First-principles data

ZrOTe (001) (P4/nmm, no. 129) was studied in band alignment (HSE06, as a correction to r2SCAN+rVV10), where its height of the HSE06 conduction band edge above the water reduction level at pH 7 equals -0.24 eV, its band-edge overpotential for oxygen evolution χ(O₂) at pH 7 (HSE06) equals 0.18 eV and its lesser of the H₂ and O₂ evolution margins in neutral water at the lowest-energy facet with the HSE06 hybrid functional equals -0.24 eV.